Q: What does vdW-DF-cx give for orthorhombic TiCr₂NbO₈ (C222) (remark: another spin order may be lower)?
A: The total magnetic moment is 5.00 μB/formula unit.

Task: estimate the r²SCAN result for orthorhombic NaCuZrSe₃ (Pnma).
Answer: total magnetic moment 0.00 μB/formula unit

Task: estimate the r2SCAN+U result for tetragonal InSnMoO₆ (P4₂nm).
Answer: total magnetic moment 0.00 μB/formula unit

Q: What does PBE+U give for rhombohedral Cu₂SnGeO₆ (R3) (remark: another spin order may be lower)?
A: The total magnetic moment is 2.0 μB/formula unit.

Task: estimate the SCAN+rVV10 result for monoclinic Mn₃FePb₂F₁₂ (C2) (remark: another spin order may be lower).
Answer: total magnetic moment 19.00 μB/formula unit

Task: estimate the r2SCAN+U result for cubic NaRa₂PuO₆ (Fm3̄m).
Answer: total magnetic moment 0.00 μB/formula unit

Task: estimate the r2SCANh result for tetragonal SrCu₂O₂ (I4₁/amd).
Answer: total magnetic moment 0.00 μB/formula unit

Task: estimate the r²SCAN result for tetragonal VGeAs (P4/nmm).
Answer: total magnetic moment 0.00 μB/formula unit

Q: What does HSE06 give for Cr3Co4Ge2 (P-3m1) (remark: doubtful: the cell isn't fully relaxed; another spin order may be lower)?
A: The total magnetic moment is 9.93 μB/formula unit.

Q: What does r2SCAN+rVV10 give for orthorhombic YMn₂SnSi (Cmcm) (remark: another spin order may be lower)?
A: The total magnetic moment is 7.25 μB/formula unit.

Task: estimate the r²SCAN result for trigonal Y₂O₂(O₂) (P3̄m1).
Answer: total magnetic moment 0.00 μB/formula unit

Task: estimate the r²SCAN result for orthorhombic W₂SiSe₆ (Aem2).
Answer: total magnetic moment 0.00 μB/formula unit